Computed values

When K3Ce2InS6 (C2/m) is calculated with r²SCAN+rVV10, the volume of the unit cell (Z = 2) is 638.6 Å³.